crystal & space group & case & method & result \\
\hline
cubic MgAl$_2$O$_4$ (100)/tetragonal Cu$_2$HgGeS$_4$ (001) & - & - & r2SCAN+rVV10 & shortest distance across 1.90 Å \\
triclinic C$_8$H$_8$N$_{18}$O$_8$ & P$\bar{1}$ & - & r²SCAN & r2SCAN gap without the coupling 1.90 eV \\
cubic terbium copper antimonide (Tb$_3$Cu$_3$Sb$_4$) & I$\bar{4}$3d & native Tb interstitial & r2SCAN with HSE06 band edges & unpaired electrons outside 4f shells (charge +3) 2 \\
orthorhombic sodium lithium yttrium fluoride (NaLiY$_2$F$_8$) & Cmcm & mobile holes (h⁺) & HSE06 + spin-orbit coupling & highest power factor over relaxation time (300 K) 8.9 ×10¹⁰ W/(m K² s); highest power factor over relaxation time (600 K) 13 ×10¹⁰ W/(m K² s); highest power factor over relaxation time (900 K) 13 ×10¹⁰ W/(m K² s) \\